formula & symmetry & method & remark & result \\
\hline
CoSbS & P213 & PET-OMat-S (machine-learned potential) & - & conventional cell volume 198.6 Å³; number of formula units Z 4; volume per atom 16.55 Å³ \\
YAu & Cmcm & PET-OMAD-S (machine-learned potential) & - & unit-cell volume 184.1 Å³; number of formula units Z 4; volume per atom 23.01 Å³ \\
SrTlO6Cl & P312 & MACE-MPA-0 (machine-learned potential) & - & unit cell volume 134.8 Å³; number of atoms in the cell 9 \\
HfTiO4 & P63 & PET-OMat-S (machine-learned potential) & - & cell volume (12 atoms) 329.8 Å³ \\
TiNi$_{2}$Al$_{5}$ & P2/m & MACE-MPA-0 (machine-learned potential) & - & unit cell volume (Z = 1) 113.2 Å³ \\
strontium zirconium oxide (SrZrO$_{3}$) & Cmcm & r²SCAN & - & volume of the unit cell (40 atoms) 556.8 Å³ \\
Ni4Al4O4(AsO3)(AsO4)3 & P1 & r²SCAN+U & - & unit-cell volume 330.8 Å³; number of atoms in the cell 31; volume per atom 10.67 Å³ \\
Sn4S2SeTe & Cm & r²SCAN & - & unit cell volume 452.0 Å³; number of formula units Z 2 \\
Zr3Sn4Sb2 & C2 & r²SCAN & - & unit cell volume (18 atoms) 410.2 Å³ \\
cubic perovskite calcium tin oxide & Pm$\bar{3}$m & PET-MAD-S 1.6 (machine-learned potential) & - & cell volume V 64.90 Å³; number of formula units Z 1; volume per atom 12.98 Å³ \\
HfPbO$_{4}$ & P$\bar{4}$2$_{1}$m & r²SCAN & - & volume of the conventional unit cell (12 atoms) 159.7 Å³ \\
NaLi$_{3}$Mg(CO$_{3}$)$_{3}$ & Pm & HSE06 & - & unit-cell volume (34 atoms) 372.3 Å³; volume per atom 10.95 Å³ \\
MnFe3Pd & I4mm & PET-OMat-S (machine-learned potential) & - & cell volume V 129.4 Å³; number of formula units Z 2; volume per atom 12.94 Å³ \\
Ta$_{3}$Co$_{2}$In$_{3}$ & P$\bar{6}$2m & PBEsol & - & unit cell volume (8 atoms) 133.5 Å³ \\
Sr$_{15}$Sc$_{32}$SnO$_{64}$ & Fmm2 & r²SCAN & - & conventional cell volume (Z = 4) 5649 Å³; volume per atom 12.61 Å³ \\
BiGaO$_{3}$ & R3c & r²SCAN & - & cell volume (hexagonal axes) 363.6 Å³; number of formula units Z 6; volume per atom 12.12 Å³ \\
Al6Ge5 & R-3c & r²SCAN+rVV10 & - & unit cell volume (hexagonal axes) 1318 Å³; number of formula units Z 6; volume per atom 19.97 Å³ \\
Ag$_{2}$Pd$_{2}$Ni & P2/m & HSE06 & doubtful & unit cell volume 155.0 Å³; number of atoms in the cell 10 \\
La$_{4}$B$_{2}$N$_{5}$ & C2/m & CHGNet 0.3.0 (machine-learned potential) & - & volume of the conventional unit cell (Z = 2) 333.6 Å³ \\
MnOBr & Pmmn & r²SCAN+rVV10 & - & cell volume (Z = 2) 106.0 Å³ \\
K$_{4}$HfTe$_{3}$Br$_{2}$ & Cmcm & r²SCAN+rVV10 & - & unit cell volume 1398 Å³; number of formula units Z 4 \\
Zn$_{2}$SnSiN$_{4}$ & I$\bar{4}$ & LDA & - & cell volume V 182.3 Å³; number of formula units Z 2 \\
KMgScN$_{2}$ & P$\bar{4}$m2 & AM05 & - & cell volume V 95.38 Å³; number of atoms in the cell 5 \\
ZrTi4N5 & I4/m & CHGNet 0.3.0 (machine-learned potential) & - & unit cell volume 203.2 Å³; number of atoms in the cell 20; volume per atom 10.16 Å³ \\